Within r2SCAN, Sr7Ca3 (space group C2/m) is found to have a compression modulus of 14 GPa.
Within MACE-MPA-0 (machine-learned potential), AgAuNa2Se2 (space group P-6m2, no. 187) is found to have a compression modulus of 33 GPa.